Simulation summary

The point defect F_O in hexagonal SnSrSi₃O₉ in P6̄c2 (site 12l at 0.09 0.4 0.11, in the growth that favours it most) was studied in r2SCAN with HSE06 band edges, where its formation energy E_f of the defect with charge +1 for a Fermi level at the top of the valence band equals -1.95 eV, its formation energy E_f of the defect with charge 0 for a Fermi level at the top of the valence band equals 2.75 eV and its formation energy E_f of the defect with charge -1 for a Fermi level at the top of the valence band equals 7.04 eV.

NiRhP in P4/nmm was studied in r2SCAN, where its ħω_p equals 3.2 eV, its root-mean-square Fermi velocity equals 0.63 ×10⁶ m/s, its Allen–Dynes logarithmically averaged phonon energy equals 16 meV, its root-mean-square phonon energy ħω_2 weighted by electron–phonon coupling equals 23 meV, its electron-phonon coupling constant λ times mean square phonon energy equals 84 meV² and its λ-weighted median phonon energy equals 15 meV.